Calculated properties

At the r2SCAN meta-GGA level, K2CeCu2S4 in No. 12 shows a volume of the unit cell (18 atoms) of 404.8 Å³ and a volume per atom of 22.49 Å³.
At the PET-MAD-S 1.6 (machine-learned potential) level, ZrSiC2 in No. 156 shows a unit cell volume (Z = 2) of 107.0 Å³.
According to r2SCAN meta-GGA, Ta4O5 in No. 141 has a unit cell volume of 441.0 Å³, a number of formula units Z of 4 and a volume per atom of 12.25 Å³.
According to GFN1-xTB (tight binding), In3Ga2Al2P7 in No. 160 has a volume of the conventional unit cell (hexagonal axes, 42 atoms) of 993.0 Å³ and a volume per atom of 23.64 Å³.
At the HSE06 hybrid DFT level, K3SbSe3 in No. 160 shows a volume of the conventional unit cell (hexagonal axes) of 731.4 Å³ and a number of atoms in the cell of 21.
At the PET-OMAD-S (machine-learned potential) level, YZrPt2 in No. 123 shows a unit-cell volume (Z = 1) of 78.20 Å³ and a volume per atom of 19.55 Å³.
According to r2SCAN+U+rVV10, Mn2Cl5 in No. 15 has a volume of the conventional unit cell of 621.9 Å³ and a number of formula units Z of 4.
According to r2SCAN+rVV10, Li2TlNp3Se6 in No. 12 has a unit cell volume of 648.5 Å³ and a number of formula units Z of 2.
At the DFT (PBEsol) level, Tb3Y2Ru2O12 in C2/m shows a conventional cell volume (38 atoms) of 480.2 Å³ and a volume per atom of 12.64 Å³.
According to r2SCAN+rVV10, HfTiMnRh in P4mm has a unit cell volume of 59.57 Å³ and a number of atoms in the cell of 4.
According to MACE-MPA-0 (machine-learned potential), TaMoCo2 in No. 65 has a volume of the conventional unit cell of 109.0 Å³, a number of formula units Z of 2 and a volume per atom of 13.63 Å³.
At the PET-MAD-S 1.6+D3(BJ) (machine-learned potential) level, ideal beta-cristobalite germanium dioxide shows a conventional cell volume of 493.5 Å³ and a number of formula units Z of 8.
At the r2SCAN meta-GGA level, Tl2RuBr2F4 in No. 2 shows a cell volume V (9 atoms) of 215.4 Å³.
At the r2SCAN+rVV10 level, CsCl-type strontium telluride shows a cell volume V of 66.54 Å³, a number of atoms in the cell of 2 and a volume per atom of 33.27 Å³.
According to r2SCAN meta-GGA, YMo in No. 12 has a unit cell volume (160 atoms) of 3901 Å³.
At the B3LYP level, BaLa2In2S7 in No. 55 shows a unit cell volume (Z = 2) of 627.1 Å³ and a volume per atom of 26.13 Å³.
At the DFT (PBEsol) level, InHfIr2 in No. 139 shows a cell volume V of 132.8 Å³ and a number of formula units Z of 2.
At the HSE06 hybrid DFT level, NiCu4 in No. 87 shows a cell volume (Z = 2) of 115.9 Å³ and a volume per atom of 11.59 Å³.
At the r2SCAN meta-GGA level, Zr2BN in No. 63 shows a unit-cell volume (Z = 4) of 206.1 Å³.
According to optB88-vdW, cubic magnesium silicide has a unit-cell volume (12 atoms) of 254.9 Å³.
According to HSE06 hybrid DFT, Cs2CdCl2Br2 in No. 139 has a unit cell volume (14 atoms) of 513.7 Å³ and a volume per atom of 36.69 Å³.
According to DFT (PBE), GeSi2N4 in No. 160 has a cell volume V (hexagonal axes) of 378.6 Å³ and a number of formula units Z of 6.
According to HSE06 hybrid DFT, Hf3ZrTi2N6 in P4/mmm has a volume of the unit cell of 131.7 Å³ and a number of formula units Z of 1.
According to r2SCAN+rVV10, Mg6Cd2S7Cl2 in No. 71 has a volume of the conventional unit cell of 647.4 Å³ and a number of atoms in the cell of 34.